When anatase TiO2 (space group I41/amd, tetragonal) (-1.2% equibiaxial strain in (001)) is calculated with DFT (PBE), the static dielectric constant is 46.6. Measurements on unstrained TiO2 (anatase, I41/amd) find a static permittivity of 31.

We ran r2SCAN meta-GGA on In3Mn5Ca2 (space group I4/mmm, tetragonal) and found that its volume is 22.2 Å³/atom.

When IrBi4I3 (space group C2/m, monoclinic) is calculated with r2SCAN+rVV10, the magnetic moment is 0.00 μB/atom.

When VBaLiO4 (space group Cc, monoclinic) is calculated with r2SCAN meta-GGA, the volume is 15.1 Å³/atom.